Within r2SCAN+rVV10, Fr4Ca3Cl10 (space group I4/mmm) is found to have an energy above hull of 2 meV/atom, a density of 4.03 g/cm³ and a formation energy with spin-orbit coupling of -2.622 eV/atom.

Within r2SCAN+rVV10, Ba2AgP (barium silver phosphide) (space group R-3m, rhombohedral) is found to have an energy above hull of 129 meV/atom, a cohesive energy of 3.55 eV/atom and a density of 4.55 g/cm³.

Within r2SCAN, U3TaC4 (space group P2/c) is found to have an energy above hull of 22 meV/atom, a cohesive energy of 7.26 eV/atom, a density of 13.86 g/cm³ and a formation energy with spin-orbit coupling of -0.472 eV/atom.

Within r2SCAN+rVV10, BaCdPoO (space group P63mc) is found to have an energy above hull of 0.0 meV/atom, a cohesive energy of 3.84 eV/atom, a density of 6.79 g/cm³ and a formation energy with spin-orbit coupling of -1.580 eV/atom.

KLiPuBr6 (potassium lithium plutonium bromide) (space group P-31c, trigonal) was studied in r2SCAN+U, where its energy above hull equals 14 meV/atom and its density equals 4.05 g/cm³.

Within r2SCAN, Na4Bi3InS8 (space group R-3m) is found to have an energy above hull of 12 meV/atom, a cohesive energy of 3.25 eV/atom, a density of 4.87 g/cm³ and a formation energy with spin-orbit coupling of -0.854 eV/atom.

Within r2SCAN, BaBiO2Cl (space group Cmcm, orthorhombic) is found to have an energy above hull of 0.0 meV/atom, a cohesive energy of 4.50 eV/atom, a density of 6.22 g/cm³ and a formation energy with spin-orbit coupling of -2.162 eV/atom.

CsCeGeSe4 (space group P21, monoclinic) was studied in r2SCAN+rVV10, where its energy above hull equals 0.0 meV/atom, its cohesive energy equals 4.23 eV/atom and its density equals 4.96 g/cm³.

ordered BaCd0.5Zn0.5AsF (space group P-4m2, tetragonal) was studied in r2SCAN, where its energy above hull equals 18 meV/atom, its cohesive energy equals 3.85 eV/atom and its density equals 5.90 g/cm³.

Within r2SCAN+rVV10, Sr2AuAs (strontium gold arsenide) (space group R-3m, rhombohedral) is found to have an energy above hull of 107 meV/atom, a cohesive energy of 3.72 eV/atom, a density of 5.86 g/cm³ and a formation energy with spin-orbit coupling of -1.005 eV/atom.

Fr2KInF6 (francium potassium indium fluoride) (space group Fm-3m, cubic) was studied in r2SCAN, where its energy above hull equals 0.0 meV/atom, its density equals 5.82 g/cm³ and its formation energy with spin-orbit coupling equals -2.993 eV/atom.

Within r2SCAN, potassium tetracyanoplatinate (space group Pccn, orthorhombic) is found to have an energy above hull of 8 meV/atom, a cohesive energy of 5.45 eV/atom, a density of 2.87 g/cm³ and a formation energy with spin-orbit coupling of -0.263 eV/atom.